Simulation summary

- PtTa (space group #221): MS2 volume of the unit cell (Z = 1) 32.96 Å³, volume per atom 16.48 Å³
- InPdAu (space group #216): PBEsol unit cell volume 244.1 Å³, number of formula units Z 4
- ZnHgGeS4 (space group #82): r²SCAN unit-cell volume (Z = 2) 325.8 Å³
- GeIn2Te4 (space group #12): rev-vdW-DF2 unit-cell volume 421.3 Å³, number of atoms in the cell 14
- SiB6 (space group Pm-3m): AM05 unit cell volume (7 atoms) 69.44 Å³
- PtSnO4 (space group #10): MS-B86bl volume of the unit cell 70.47 Å³, number of atoms in the cell 6
- Zn2Pb3CdO6 (space group #35): r²SCAN+rVV10 unit cell volume 405.6 Å³, number of formula units Z 2
- NbSr5N5 (space group #57): HSE06 conventional cell volume (44 atoms) 850.5 Å³
- PtCs2F5 (space group #123): r²SCAN conventional cell volume (8 atoms) 177.6 Å³
- GaTb4SbS9 (space group #41): PBEsol unit cell volume 2549 Å³, number of formula units Z 8, volume per atom 21.24 Å³
- Ca4B2O6BrCl (space group #156): r²SCAN cell volume V 217.6 Å³, number of formula units Z 1
- L10 NiFe: LDA volume of the conventional unit cell (Z = 1) 20.72 Å³, volume per atom 10.36 Å³
- PbSnTi6 (space group #38): MACE-MPA-0 (machine-learned potential) cell volume V 292.1 Å³, number of atoms in the cell 16
- body-centered tetragonal In: PBEsol volume of the unit cell 51.58 Å³, number of atoms in the cell 2
- Sc6RuGa2 (space group P-62m): r²SCAN volume of the unit cell 186.7 Å³, number of atoms in the cell 9
- AgSrP (space group #194): r²SCAN+rVV10 unit cell volume (Z = 2) 137.7 Å³